DFT results

DFT (r2SCAN) predicts that monoclinic K₃Na₂LiTeO₆ (space group Cc) has an E_f of -1.7 eV per atom.
DFT (r2SCAN) gives orthorhombic ordered Zr₀.₂₅Ti₀.₇₅C (space group Pmmm) an E_f of -1.0 eV per atom.
DFT (r2SCAN) gives Y5RuPd4 (space group P4/mmm) an E_f of -0.8 eV per atom.
r²SCAN+D3(BJ) gives trigonal Sn₂TiS₃Se₃ (space group P3m1) an E_f of -0.8 eV per atom.